Simulation summary

According to DFT-r2SCAN, trigonal Ba2Ni3CuSi2 (space group P3m1, No. 156) has a volume-normalized absorption cross section of a small nanosphere in water (400–700 nm) of 28 μm²/μm³ and a volume-normalized absorption cross section of a small nanosphere in water (700–1350 nm) of 6.5 μm²/μm³.
According to DFT-r2SCAN, hexagonal Zr6IrBi2 (space group P-62m, No. 189) has a volume-normalized absorption cross section of a small nanosphere in water (400–700 nm) of 15 μm²/μm³ and a volume-normalized absorption cross section of a small nanosphere in water (700–1350 nm) of 4.5 μm²/μm³.
At the DFT-r2SCAN level, La2IrGa (space group P21/m) shows a volume-normalized absorption cross section of a small nanosphere in water (400–700 nm) of 17 μm²/μm³ and a volume-normalized absorption cross section of a small nanosphere in water (700–1350 nm) of 6.0 μm²/μm³.
At the DFT-r2SCAN level, orthorhombic SrSn (space group Cmcm, No. 63) shows a volume-normalized absorption cross section of a small nanosphere in water (400–700 nm) of 11 μm²/μm³ and a volume-normalized absorption cross section of a small nanosphere in water (700–1350 nm) of 4.1 μm²/μm³.
According to DFT-r2SCAN, tetragonal Pt5GaSn (space group P4/mmm, No. 123) has a volume-normalized absorption cross section of a small nanosphere in water (400–700 nm) of 11 μm²/μm³ and a volume-normalized absorption cross section of a small nanosphere in water (700–1350 nm) of 3.0 μm²/μm³.
According to DFT-r2SCAN, Ca3IrSi3 (space group Cmcm) has a volume-normalized absorption cross section of a small nanosphere in water (400–700 nm) of 17 μm²/μm³ and a volume-normalized absorption cross section of a small nanosphere in water (700–1350 nm) of 5.8 μm²/μm³.
At the DFT-r2SCAN level, monoclinic Sc4Bi2AsSe (space group P2/m, No. 10) shows a volume-normalized absorption cross section of a small nanosphere in water (400–700 nm) of 13 μm²/μm³ and a volume-normalized absorption cross section of a small nanosphere in water (700–1350 nm) of 6.5 μm²/μm³.
At the DFT-r2SCAN level, orthorhombic SrCaCuGe3 (space group Fmmm, No. 69) shows a volume-normalized absorption cross section of a small nanosphere in water (400–700 nm) of 11 μm²/μm³ and a volume-normalized absorption cross section of a small nanosphere in water (700–1350 nm) of 5.0 μm²/μm³.
According to DFT-r2SCAN, orthorhombic Sc2Zn5Sn (space group Cmcm, No. 63) has a volume-normalized absorption cross section of a small nanosphere in water (400–700 nm) of 15 μm²/μm³ and a volume-normalized absorption cross section of a small nanosphere in water (700–1350 nm) of 4.5 μm²/μm³.
According to r2SCAN+rVV10, monoclinic SrRhBi (space group P2_1/m, No. 11) has a volume-normalized absorption cross section of a small nanosphere in water (400–700 nm) of 19 μm²/μm³ and a volume-normalized absorption cross section of a small nanosphere in water (700–1350 nm) of 4.2 μm²/μm³.
At the DFT-r2SCAN level, tetragonal Ni2PdZn3 (space group P4/mmm, No. 123) shows a volume-normalized absorption cross section of a small nanosphere in water (400–700 nm) of 24 μm²/μm³ and a volume-normalized absorption cross section of a small nanosphere in water (700–1350 nm) of 5.3 μm²/μm³.
According to DFT-r2SCAN, tetragonal BaRu2Ga2C (space group P4/mmm, No. 123) has a volume-normalized absorption cross section of a small nanosphere in water (400–700 nm) of 16 μm²/μm³ and a volume-normalized absorption cross section of a small nanosphere in water (700–1350 nm) of 5.6 μm²/μm³.
At the DFT-r2SCAN level, Sc4Ni2Rh (space group R-3m) shows a volume-normalized absorption cross section of a small nanosphere in water (400–700 nm) of 19 μm²/μm³ and a volume-normalized absorption cross section of a small nanosphere in water (700–1350 nm) of 6.7 μm²/μm³.
At the DFT-r2SCAN level, rhombohedral Y2MoRu3 (space group R-3m, No. 166) shows a volume-normalized absorption cross section of a small nanosphere in water (400–700 nm) of 10 μm²/μm³ and a volume-normalized absorption cross section of a small nanosphere in water (700–1350 nm) of 3.8 μm²/μm³.
According to DFT-r2SCAN, cubic PbTcO3 (space group Fd-3m, No. 227) has a volume-normalized absorption cross section of a small nanosphere in water (400–700 nm) of 7.7 μm²/μm³ and a volume-normalized absorption cross section of a small nanosphere in water (700–1350 nm) of 12 μm²/μm³.
According to DFT-r2SCAN, HfZrZn3 (space group Cmcm) has a volume-normalized absorption cross section of a small nanosphere in water (400–700 nm) of 19 μm²/μm³ and a volume-normalized absorption cross section of a small nanosphere in water (700–1350 nm) of 7.2 μm²/μm³.
At the DFT-r2SCAN level, Zr2As2TeS (space group Imm2) shows a volume-normalized absorption cross section of a small nanosphere in water (400–700 nm) of 11 μm²/μm³ and a volume-normalized absorption cross section of a small nanosphere in water (700–1350 nm) of 5.4 μm²/μm³.
At the DFT-r2SCAN level, body-centered cubic Sn shows a volume-normalized absorption cross section of a small nanosphere in water (400–700 nm) of 3.4 μm²/μm³ and a volume-normalized absorption cross section of a small nanosphere in water (700–1350 nm) of 1.1 μm²/μm³.
According to DFT-r2SCAN, cubic Cu2P (space group Fm-3m, No. 225) has a volume-normalized absorption cross section of a small nanosphere in water (400–700 nm) of 31 μm²/μm³ and a volume-normalized absorption cross section of a small nanosphere in water (700–1350 nm) of 2.1 μm²/μm³.
At the DFT-r2SCAN level, Ti4Se5S (space group C2/m) shows a volume-normalized absorption cross section of a small nanosphere in water (400–700 nm) of 21 μm²/μm³ and a volume-normalized absorption cross section of a small nanosphere in water (700–1350 nm) of 5.9 μm²/μm³.
At the DFT-r2SCAN level, tetragonal HfZn2Si (space group P4/mmm, No. 123) shows a volume-normalized absorption cross section of a small nanosphere in water (400–700 nm) of 11 μm²/μm³ and a volume-normalized absorption cross section of a small nanosphere in water (700–1350 nm) of 7.3 μm²/μm³.
At the DFT-r2SCAN level, orthorhombic Mg3Pd4Pt3P2 (space group Cmmm, No. 65) shows a volume-normalized absorption cross section of a small nanosphere in water (400–700 nm) of 18 μm²/μm³ and a volume-normalized absorption cross section of a small nanosphere in water (700–1350 nm) of 4.7 μm²/μm³.
At the r2SCAN+rVV10 level, tetragonal Ca2Bi4Sb (space group I4/mmm, No. 139) shows a volume-normalized absorption cross section of a small nanosphere in water (400–700 nm) of 24 μm²/μm³ and a volume-normalized absorption cross section of a small nanosphere in water (700–1350 nm) of 2.6 μm²/μm³.
At the DFT-r2SCAN level, orthorhombic MnNiZn (space group Imm2, No. 44) shows a volume-normalized absorption cross section of a small nanosphere in water (400–700 nm) of 14 μm²/μm³ and a volume-normalized absorption cross section of a small nanosphere in water (700–1350 nm) of 9.0 μm²/μm³.
At the DFT-r2SCAN level, rhombohedral Sc2Au4ZnIn (space group R-3m, No. 166) shows a volume-normalized absorption cross section of a small nanosphere in water (400–700 nm) of 24 μm²/μm³ and a volume-normalized absorption cross section of a small nanosphere in water (700–1350 nm) of 4.0 μm²/μm³.
According to DFT-r2SCAN, Zr4Rh12P (space group Im-3m) has a volume-normalized absorption cross section of a small nanosphere in water (400–700 nm) of 8.0 μm²/μm³ and a volume-normalized absorption cross section of a small nanosphere in water (700–1350 nm) of 5.1 μm²/μm³.
According to DFT-r2SCAN, tetragonal LaCu4Au8 (space group I4/mmm, No. 139) has a volume-normalized absorption cross section of a small nanosphere in water (400–700 nm) of 22 μm²/μm³ and a volume-normalized absorption cross section of a small nanosphere in water (700–1350 nm) of 3.2 μm²/μm³.
According to DFT-r2SCAN, trigonal Np2AsON (space group P3m1, No. 156) has a volume-normalized absorption cross section of a small nanosphere in water (400–700 nm) of 14 μm²/μm³ and a volume-normalized absorption cross section of a small nanosphere in water (700–1350 nm) of 4.4 μm²/μm³.
At the DFT-r2SCAN level, tetragonal SrLa4Pt4 (space group I4/m, No. 87) shows a volume-normalized absorption cross section of a small nanosphere in water (400–700 nm) of 26 μm²/μm³ and a volume-normalized absorption cross section of a small nanosphere in water (700–1350 nm) of 5.3 μm²/μm³.
According to DFT-r2SCAN, monoclinic Ca2Ir2Zn3Al (space group Cm, No. 8) has a volume-normalized absorption cross section of a small nanosphere in water (400–700 nm) of 17 μm²/μm³ and a volume-normalized absorption cross section of a small nanosphere in water (700–1350 nm) of 5.9 μm²/μm³.
According to DFT-r2SCAN, tetragonal Ba2Pt4InSb3 (space group P-4m2, No. 115) has a volume-normalized absorption cross section of a small nanosphere in water (400–700 nm) of 24 μm²/μm³ and a volume-normalized absorption cross section of a small nanosphere in water (700–1350 nm) of 7.5 μm²/μm³.
At the DFT-r2SCAN level, tetragonal FePd3Pt4 (space group I4/mmm, No. 139) shows a volume-normalized absorption cross section of a small nanosphere in water (400–700 nm) of 12 μm²/μm³ and a volume-normalized absorption cross section of a small nanosphere in water (700–1350 nm) of 2.5 μm²/μm³.